formula, symmetry, functional, unit-cell volume (Z = 4) [Å³]
Al2SnO5, Cmcm, DFT (LDA), 347.3